formula, space group, case, method, median free path (heat carriers) [nm], median speed (heat carriers) [km/s], median lifetime (heat carriers) [ps]
ZnCrRhO4, #74, T = 300 K, r²SCAN+U, 260, 3.4, 61
AlB2-type HfB2, P6/mmm, at 600 K, DFT (r2SCAN), 73, 3.6, 24
arsenopyrite-type RuSbTe, #14, T = 300 K, DFT (r2SCAN), 87, 2.6, 33
ceria (CeO2), -, T = 600 K, DFT (r2SCAN), 3.7, 3.8, 1.4